Simulation summary

When tetragonal Au4 Ba2 Ga3 Sb1 [P-4m2, tetragonal] is calculated with r2SCAN meta-GGA, the density is 9.69 g/cm³.
When rhombohedral Ca1 Ga1 Pt2 [R-3m, rhombohedral] is calculated with r2SCAN meta-GGA, the plasma frequency is 4.41 eV, the rms Fermi velocity is 5.80 ×10⁵ m/s, the resistivity times mean free path is 16.0 ×10⁻¹⁶ Ω m², the lowest plasma frequency is 3.44 eV, the highest plasma frequency is 5.89 eV and the resistivity times mean free path along best axis is 9.72 ×10⁻¹⁶ Ω m².
When Rb3Hg2F7 [I4/mmm] is calculated with HSE06 hybrid DFT, the calculated band gap is 3.0 eV.
When La2Ir4ZnAs3 [P-4m2] is calculated with r2SCAN meta-GGA (remark: metallic, and in good metals electrons carry most of the heat), the bulk over shear modulus is 2.63, the longitudinal sound speed is 4.52 km/s, the transverse sound speed is 2.27 km/s, the mean sound speed is 2.55 km/s, the Debye temperature is 287 K and the minimum lattice thermal conductivity is 0.72 W/(m K).